First-principles data

AuPtZn<sub>2</sub>Ba in I4mm was studied in rMS-RPBEl, where its atomic volume equals 22.0 A^3/atom.
Within r2SCAN, Cd<sub>4</sub>ZnS<sub>3</sub>Se<sub>2</sub> in R3m is found to have an atomic volume of 25.6 A^3/atom.
Lithium incorporated on the silicon sublattice in 4H-carborundum (at (0, 0, 0), Wyckoff 2a) was studied in r2SCAN with HSE06 band edges (remark: further charges may be stable), where its no-phonon line energy for hole trapping by the defect in charge state -2 equals 1.76 eV, its Franck–Condon shift for hole capture at charge -2 equals 0.23 eV, its avg. phonon energy (h⁺ capture at q = -2) equals 75 meV, its lower-bound Huang-Rhys factor for capture of a hole by the defect with charge -2 equals 3.1, its classical barrier for nonradiative hole capture in charge state -2 equals 2.52 eV and its photoluminescence peak energy for radiative recombination of a valence-band hole with the defect in charge state -2 equals 1.53 eV.
SnZnSe<sub>3</sub> in C222<sub>1</sub> (wavelength: 470, thickness: 400, diameter: 20, bias: 0.8, gap: HSE06, bands: semilocal) was studied in AMSET (on r2SCAN's bands), where its photodiode electron mobility μ<sub>n</sub> equals 229.3 cm2/V·s and its mobility μ<sub>p</sub> of holes in the photodiode material equals 37.2 cm2/V·s.
Within r2SCAN+U, Co<sub>3</sub>(SeO<sub>3</sub>)<sub>3</sub>·H<sub>2</sub>O in P-1 is found to have a magnetization M of 0.00 Bohr magnetons per atom.
Within r2SCAN, CuSc<sub>2</sub>As in P2<sub>1</sub>/m is found to have an atomic volume of 18.3 A^3/atom.
non-crystalline Ge<sub>0.31</sub>Sb<sub>0.07</sub>Se<sub>0.62</sub> was studied in r2SCAN+rVV10 (remark: a learned potential made the glass), where its specific heat capacity in the harmonic approximation at 100 K equals 0.214 J g⁻¹ K⁻¹, its specific heat capacity in the harmonic approximation at 150 K equals 0.257 J g⁻¹ K⁻¹, its specific heat capacity in the harmonic approximation at 200 K equals 0.277 J g⁻¹ K⁻¹, its specific heat capacity in the harmonic approximation at 250 K equals 0.289 J g⁻¹ K⁻¹, its specific heat capacity in the harmonic approximation at 300 K equals 0.295 J g⁻¹ K⁻¹ and its specific heat capacity in the harmonic approximation at 400 K equals 0.302 J g⁻¹ K⁻¹.
Co<sub>5</sub>Cu<sub>3</sub>Sr<sub>7</sub>BaO<sub>24</sub> in Cm was studied in r2SCAN+U, where its orbital-resolved DOS at E<sub>F</sub> for Ba 5d (eV⁻¹ per Ba atom) equals 0.025, its orbital-resolved DOS at E<sub>F</sub> for Sr 4d (eV⁻¹ per Sr atom) equals 0.028, its orbital-resolved DOS at E<sub>F</sub> for Cu 3d (eV⁻¹ per Cu atom) equals 0.42, its orbital-resolved DOS at E<sub>F</sub> for Co 3d (eV⁻¹ per Co atom) equals 0.27 and its orbital-resolved DOS at E<sub>F</sub> for O 2p (eV⁻¹ per O atom) equals 0.63.
Within r2SCAN, CuIr<sub>4</sub>La<sub>2</sub>P<sub>3</sub> in P-4m2 is found to have an atomic volume of 17.0 A^3/atom.
Within r2SCAN, Bi2GeO5 in Cmc21 is found to have an electron band mass of 0.50 m_e.
Within r2SCAN+rVV10, Yb<sub>2</sub>RbCsP<sub>2</sub> in P4mm is found to have an occupied Yb 4f band center relative to the valence band maximum of -0.09 eV, a n(P 3p) per atom summed over filled states of 4.2 and an occupied P 3p band center relative to the valence band maximum of -2.67 eV.
ZrGaBa<sub>2</sub>Te<sub>5</sub> in Cmc2<sub>1</sub> was studied in r2SCAN+rVV10, where its mean Bader basin volume V<sub>Bader</sub> of Ba equals 28.1 Å3, its mean Bader basin volume V<sub>Bader</sub> of Ga equals 18.3 Å3, its mean Bader basin volume V<sub>Bader</sub> of Zr equals 16.9 Å3 and its mean Bader basin volume V<sub>Bader</sub> of Te equals 43.2 Å3.
Rb2Ca(SeO3)2 in R-3m was studied in HSE06, where its computed lowest direct bandgap equals 5.95 eV and its computed SOC-corrected band gap equals 5.88 eV.
Within r2SCAN+rVV10 with HSE06 band edges, the yttrium scandate (100)/silicon(110) heterointerface is found to have a valence band offset ΔE<sub>v</sub> (positive if lower in Si) of -4.40 eV and a conduction band offset ΔE<sub>c</sub> (positive if lower in Si) of 0.786 eV.
Within r2SCAN+rVV10, V<sub>4</sub>AgS<sub>8</sub> in Pm is found to have a zz component of the Ag electric-field-gradient tensor in its principal axis system of -11.4 ×10²¹ V/m² and a silver electric field gradient (EFG) asymmetry parameter of 0.24.
Within HSE06, Y<sub>2</sub>CF<sub>2</sub> in P-3m1 is found to have a computed lowest direct bandgap of 2.15 eV.
Within r2SCAN+rVV10, Bi<sub>2</sub>SeS<sub>2</sub> in Immm is found to have a zz component of the S electric-field-gradient tensor in its principal axis system of 4.56 ×10²¹ V/m², a sulfur electric field gradient (EFG) asymmetry parameter of 0.33, a magnitude of the S quadrupole coupling constant of 7.65 MHz and a highest NQR transition frequency for S of 3.89 MHz.
InAgCu<sub>3</sub> in C2/m was studied in r2SCAN, where its orbital-resolved DOS at E<sub>F</sub> for Cu 3d (eV⁻¹ per Cu atom) equals 0.080, its orbital-resolved DOS at E<sub>F</sub> for Ag 4d (eV⁻¹ per Ag atom) equals 0.049, its orbital-resolved DOS at E<sub>F</sub> for In 5s (eV⁻¹ per In atom) equals 0.075 and its orbital-resolved DOS at E<sub>F</sub> for In 5p (eV⁻¹ per In atom) equals 0.43.
Within r2SCAN+rVV10, EuK<sub>4</sub>Ge<sub>2</sub>Se<sub>6</sub> in C2 is found to have a magnitude of the Ge quadrupole coupling constant of 26.3 MHz and a highest NQR transition frequency for Ge of 4.37 MHz.
Be<sub>7</sub>HgTe<sub>8</sub> in F-43m was studied in G0W0 with spin-orbit coupling, where its computed band gap E<sub>g</sub> equals 2.05 eV.
Iron in an interstitial position in ordered Bi<sub>2</sub>Se<sub>0.5</sub>S<sub>2.5</sub> in C2/m was studied in the study of a defect (r2SCAN+rVV10, against HSE06's band edges), where its ΔE<sub>f</sub> of the defect at midgap under optimal growth conditions for its formation equals -1.77 eV and its formation energy of the interstitial with the Fermi level at midgap, referenced to the pure element equals -2.08 eV.
Within r2SCAN+rVV10 shifted to the HSE06 gap, ULa<sub>2</sub>Cs<sub>3</sub>S<sub>6</sub> in C2/m is found to have a computed onset energy in excess of the band gap E<sub>g</sub> of 0.03 eV, a direct absorption onset at α = 10 μm⁻¹ of 3.83 eV, a 589 nm absorption coefficient due to k-conserving transitions of 3.4 per μm and a limiting efficiency of a 0.5-micrometre-thick solar cell based on the direct absorption spectrum of 28.9 %.
An aluminum antisite on the sodium site in Al<sub>6</sub>NaRb<sub>2</sub>F<sub>21</sub> in C2 (at the allowed chemical potentials that minimize its formation energy) was studied in r2SCAN with HSE06 band edges (remark: further charges may be stable; By its imaginary polar vibration the perfect crystal would distort at 0 K, and these numbers are for the undistorted form), where its formation energy (E<sub>F</sub> = E<sub>g</sub>/2) equals -2.57 eV.
Within r2SCAN+rVV10, the (131) surface of Sc5O6 in C2/m is found to have a work function Φ of 2.51 eV.